DFT results

Formula	Symmetry	Theory	Unit cell volume [Å³]	Number of formula units Z
orthorhombic potassium indium selenide (KInSe)	Cmcm	OFR2	335.4	4